Q: What does MACE-MPA-0 (machine-learned potential) give for KO2Sc (space group No. 166)?
A: The volume of the conventional unit cell (hexagonal axes) is 169.8 Å³ and the number of formula units Z is 3.

Task: estimate the DFT (PBE) result for Au5Cs4Rb (space group No. 87).
Answer: unit cell volume (20 atoms) 1001 Å³

Task: estimate the DFT (r2SCAN) result for Cr3Hf5N4Zn4 (space group No. 8) (remark: doubtful: the cells may differ in a second way, such as a distortion that only some of them made, so their differences needn't come from the stated change).
Answer: unit cell volume (Z = 2) 448.3 Å³

Q: What does DFT (PBEsol) give for Br3RbZn (space group No. 194)?
A: The cell volume is 294.6 Å³ and the number of atoms in the cell is 10.

Task: estimate the DFT (r2SCAN) result for Br6IrMn (space group No. 148).
Answer: conventional cell volume (hexagonal axes, Z = 3) 617.7 Å³ and volume per atom 25.74 Å³

Q: What does r2SCAN+D3(BJ) give for beryllium sulfide (space group No. 164)?
A: The unit-cell volume is 62.35 Å³ and the number of formula units Z is 2.

Task: estimate the DFT (LDA) result for Au2S6TeV3 (space group No. 189).
Answer: volume of the unit cell (12 atoms) 196.3 Å³ and volume per atom 16.36 Å³

Task: estimate the r2SCAN+SOC result for antiperovskite Sc3InN (space group Pm-3m).
Answer: cell volume 88.36 Å³ and number of formula units Z 1

Q: What does DFT (r2SCAN) give for Ba2MgO3 (space group No. 71) (remark: doubtful: two programs disagree under PBEsol)?
A: The unit cell volume (Z = 2) is 203.8 Å³.

Q: What does SevenNet-0 (machine-learned potential) give for LiS2Y (space group No. 164)?
A: The unit-cell volume (4 atoms) is 84.07 Å³.

Task: estimate the DFT (r2SCAN) result for Pb2S3Sn (space group No. 59).
Answer: volume of the unit cell 318.7 Å³, number of atoms in the cell 12 and volume per atom 26.56 Å³

Q: What does SevenNet-0 (machine-learned potential) give for VRhPtZn (space group I-4m2)?
A: The cell volume (Z = 2) is 113.6 Å³.

Task: estimate the DFT (PBEsol) result for Ca2SnSe2S (space group Imm2).
Answer: volume of the conventional unit cell 299.7 Å³, number of formula units Z 2 and volume per atom 24.97 Å³

Q: What does PET-OMAD-S+D3(BJ) (machine-learned potential) give for cuprous oxide (space group No. 224)?
A: The cell volume V is 73.35 Å³ and the number of formula units Z is 2.

Q: What does hybrid DFT (HSE06) give for Au4Sn (space group No. 121)?
A: The unit cell volume is 216.5 Å³, the number of formula units Z is 2 and the volume per atom is 21.65 Å³.

Q: What does r2SCAN+U+rVV10 give for Li2NiO3 (space group No. 12)?
A: The conventional cell volume (Z = 4) is 187.0 Å³.